r²SCAN+rVV10 gives CsLiCdTe2 (P42/mmc) a unit cell volume (10 atoms) of 333.3 Å³.
r²SCAN+SOC predicts that InGa3P2Sb2 (Pm) has a volume of the conventional unit cell (8 atoms) of 205.0 Å³.
r²SCAN gives A15 V3Au a volume of the conventional unit cell (Z = 2) of 113.4 Å³.
MACE-MPA-0 (machine-learned potential) predicts that Ba2Bi2O5 (P4/mmm) has a conventional cell volume (9 atoms) of 168.4 Å³.
r²SCAN predicts that Sr4Li4CuAg3O8 (Pm) has a unit cell volume (Z = 1) of 299.0 Å³ and a volume per atom of 14.95 Å³.
SOGGA predicts that Mg4Sn3GeSb8 (P1) has a unit cell volume (16 atoms) of 532.2 Å³.
r²SCAN gives Al4PSb3 (Pmm2) a unit cell volume of 215.9 Å³, a number of formula units Z of 1 and a volume per atom of 26.99 Å³.
PET-MAD-S 1.6+D3(BJ) (machine-learned potential) gives ScZn3GaO6 (R3m) a unit cell volume (hexagonal axes) of 375.4 Å³ and a number of formula units Z of 3.
r²SCAN+U gives Cu3Co9O16 (R3m) a conventional cell volume (hexagonal axes) of 794.6 Å³, a number of atoms in the cell of 84 and a volume per atom of 9.460 Å³.
r²SCAN predicts that Al8PNAs2Bi2Sb2 (Pm) has a conventional cell volume (16 atoms) of 402.1 Å³.
r²SCAN gives YSbSe3 (Pnma) a unit-cell volume of 532.2 Å³, a number of atoms in the cell of 20 and a volume per atom of 26.61 Å³.
LDA predicts that ZrNiSi (P63mc) has a unit cell volume of 87.54 Å³ and a number of atoms in the cell of 6.
PET-OMAD-S (machine-learned potential) predicts that AgGaSeTe (I212121) has a unit cell volume (16 atoms) of 432.5 Å³.
PET-OMat-S (machine-learned potential) predicts that Cd5S2Se2Te (I-4m2) has a cell volume (20 atoms) of 590.3 Å³.
LDA gives Ga3BP4 (P-4m2) a volume of the unit cell (8 atoms) of 138.9 Å³.
PBEsol predicts that Ga3Al4P6Sb (R3m) has a unit cell volume (hexagonal axes) of 896.5 Å³ and a number of formula units Z of 3.
PBE+U predicts that La2NiFeO6 (C2/m) has a unit cell volume of 245.6 Å³ and a number of formula units Z of 2.
LDA predicts that Al2Si2O7 (C2/m) has a cell volume V of 209.8 Å³ and a number of formula units Z of 2.
r²SCAN gives V2CrIr9 (P4/mmm) a volume of the conventional unit cell (Z = 1) of 165.9 Å³.
r²SCAN gives BaSrLa4O8 (Pmc21) a volume of the unit cell (28 atoms) of 485.2 Å³.
PBE gives Li2BaMg2Si2 (R-3m) a unit cell volume (hexagonal axes) of 472.9 Å³, a number of formula units Z of 3 and a volume per atom of 22.52 Å³.
PBEsol gives HgFe2Se2 (I4/mmm) a cell volume of 205.0 Å³ and a number of atoms in the cell of 10.
WC gives SrCaPt3O8 (R3m) a conventional cell volume (hexagonal axes) of 534.5 Å³, a number of atoms in the cell of 39 and a volume per atom of 13.70 Å³.
PET-OMat-S+D3(BJ) (machine-learned potential) gives C5H12Cl2N4OZn (P-1) a unit cell volume of 521.5 Å³, a number of formula units Z of 2 and a volume per atom of 10.43 Å³.
PBEsol predicts that Li2PbPSb (P4mm) has a volume of the conventional unit cell of 114.2 Å³ and a number of formula units Z of 1.
r²SCAN predicts that Zr3MoN6 (Cmc21) has a cell volume V (40 atoms) of 497.6 Å³.
HISS gives NiB (C2/m) a unit cell volume (Z = 4) of 68.18 Å³.
PBEsol gives Sr2ZrPbO6 (I4/m) a unit cell volume (20 atoms) of 283.2 Å³ and a volume per atom of 14.16 Å³.
SCAN predicts that HgZnTe2 (P3m1) has a unit-cell volume of 124.0 Å³ and a number of formula units Z of 1.
r²SCAN predicts that Cr3GeN (P-421m) has a unit-cell volume (10 atoms) of 125.7 Å³.
MACE-MPA-0 (machine-learned potential) predicts that InGa2AlP4 (C2/m) has a unit-cell volume (16 atoms) of 286.8 Å³.
HSE06 gives YCuAsI (P-3m1) a unit cell volume of 220.0 Å³ and a number of formula units Z of 2.